Computed values

- monoclinic RbNaTiO3 (C2/c), temperature: 300 K: r²SCAN cubic-to-harmonic force ratio in percent at classical thermal displacements 17, percentage share of four-phonon interactions in the scattering of heat-conducting phonons 17, wave-like tunneling share of κ_L in percent 7